Calculated properties

crystal; symmetry; functional; result
Eu2H3Br; P-3m1; r2SCAN meta-GGA; "nearest neighbours (Eu–H) 2.36 Å; nearest neighbours (H–H) 2.57 Å; nearest neighbours (Eu–Br) 3.21 Å"
lithium indium gallium oxide Li2InGaO4; P2/m; r2SCAN meta-GGA; energy of formation -2.0 eV/atom